Simulation summary

Compound, Theory, Remark, Work of separation [J/m²]
hexagonal C (0001)/zircon-type ZrSiO4 (100) interface, r²SCAN+rVV10, this method failed a lab check: work of separation, 0.33